DFT results

Formula	Case	Theory	Remark	Substitution energy [eV]
Nb2TiSe6	As substituting for Se (next to 1 Nb and 2 Ti) in a sheet, 1 in 18	vdW-DF-C09	doubtful: it includes the strain energy of another functional's geometry	1.35